DFT results

When tetragonal Nb₃Ru₄Al in I4/mmm is calculated with r2SCAN, the theoretical band gap is 0.00 eV.